DFT results

| crystal | space group | theory | result |
|---|---|---|---|
| trigonal AlPSi | P3m1, #156 | PET-MAD-S 1.6 (machine-learned potential) | unit cell volume 123.3 Å³; number of atoms in the cell 6 |
| Heusler Ru2TaGa | Fm-3m | r2SCAN+rVV10 | cell volume V 230.7 Å³; number of formula units Z 4; volume per atom 14.42 Å³ |
| rhombohedral Hg2STe3Zn2 | R3m, #160 | Stillinger-Weber (force field) | unit cell volume (hexagonal axes) 688.2 Å³; number of atoms in the cell 24; volume per atom 28.67 Å³ |
| TiIrSi2 | Pmn21 | PET-MAD-S 1.6 (machine-learned potential) | cell volume (8 atoms) 112.7 Å³ |
| rhombohedral AsISrZn | R-3m, #166 | HSE06+D3 | cell volume (hexagonal axes) 721.5 Å³; number of formula units Z 6 |
| monoclinic O4SbSc | P2/c, #13 | r²SCAN | conventional cell volume 139.9 Å³; number of atoms in the cell 12 |
| monoclinic AgO3Te | P2_1/m, #11 | r²SCAN | cell volume 276.6 Å³; number of atoms in the cell 20; volume per atom 13.83 Å³ |
| beta-cristobalite SiO2 | I-42d | PET-OMat-S (machine-learned potential) | unit cell volume 186.9 Å³; number of formula units Z 4 |
| orthorhombic AgBaPdSr | Amm2, #38 | HSE | volume of the unit cell 257.5 Å³; number of atoms in the cell 8; volume per atom 32.18 Å³ |
| GdRu2Si2 | I4/mmm | r2SCAN+rVV10 | unit cell volume (10 atoms) 165.9 Å³ |
| rhombohedral BiCa2Cl | R-3m, #166 | GGA-PBEsol | unit cell volume (hexagonal axes, 12 atoms) 356.9 Å³ |
| tetragonal GeK2MgO4 | I-4, #82 | GGA-PBEsol | cell volume V (16 atoms) 246.7 Å³ |
| hexagonal Al6CoGa2 | P-62m, #189 | r²SCAN | conventional cell volume (Z = 1) 140.8 Å³; volume per atom 15.64 Å³ |
| tetragonal CdTi | P4/mmm, #123 | r²SCAN | volume of the unit cell (2 atoms) 37.32 Å³ |
| orthorhombic GaLaSb2 | C222_1, #20 | GGA-PBEsol | cell volume V 429.0 Å³; number of formula units Z 4; volume per atom 26.81 Å³ |
| orthorhombic In3Zr | Fmmm, #69 | HSE | unit-cell volume (Z = 4) 357.2 Å³ |
| tetragonal La2Rh3Si4Zn | P-4m2, #115 | r²SCAN | volume of the conventional unit cell 178.4 Å³; number of formula units Z 1 |
| orthorhombic AgF6LiZn2 | Immm, #71 | r²SCAN | cell volume 460.4 Å³; number of formula units Z 4; volume per atom 11.51 Å³ |
| MgNiFeSnSe4 | P63mc | HSE06+D3 | unit cell volume 314.7 Å³; number of atoms in the cell 16 |
| NaZn4As3 | R-3m | r2SCAN+rVV10 | conventional cell volume (hexagonal axes) 476.4 Å³; number of atoms in the cell 24 |
| orthorhombic Te2Tl2Zn | Ibam, #72 | r²SCAN | cell volume V (Z = 4) 681.2 Å³ |
| rhombohedral Ba3O8Ta2 | R-3m, #166 | r²SCAN | unit cell volume (hexagonal axes, 39 atoms) 681.7 Å³ |
| cubic trigermanium tetranitride | I-43d, #220 | r²SCAN | cell volume 316.1 Å³; number of formula units Z 4 |
| cubic FeRu2Ti | Fm-3m, #225 | r²SCAN | conventional cell volume 220.5 Å³; number of atoms in the cell 16 |
| orthorhombic tantalum(IV) carbide | Immm, #71 | GGA-PBEsol | unit cell volume 43.87 Å³; number of formula units Z 2 |
| tetragonal InPd4Pt4 | I4/mmm, #139 | N12 | cell volume 276.3 Å³; number of formula units Z 2 |
| trigonal CdMgTe3Zn | P3m1, #156 | GGA-PBE | volume of the conventional unit cell 200.6 Å³; number of atoms in the cell 6 |
| tetragonal GeSb2SiTi2 | P-4m2, #115 | optB86b-vdW | unit cell volume 110.5 Å³; number of atoms in the cell 6 |
| BaLa6ThAs7O | P4/mmm | r2SCAN+rVV10 | unit-cell volume 452.3 Å³; number of atoms in the cell 16; volume per atom 28.27 Å³ |
| tetragonal Co3V2 | I4/mmm, #139 | r²SCAN | unit cell volume (10 atoms) 114.4 Å³; volume per atom 11.44 Å³ |
| orthorhombic BaF2H2Mg | Cmc2_1, #36 | r2SCAN+rVV10 | cell volume 339.8 Å³; number of atoms in the cell 24 |
| cubic Er3GaO | Pm-3m, #221 | GGA-PBEsol | volume of the conventional unit cell 100.3 Å³; number of formula units Z 1; volume per atom 20.06 Å³ |